At the DFT-PBEsol level, CsCdBr2Cl (space group P4/mmm) (remark: doubtful: the cell and its end members may not have kept one structure) shows a ΔH_mix relative to CsCdCl3 (Pm-3m) and CsCdBr3 (Pm-3m) of 4.306 meV atom⁻¹.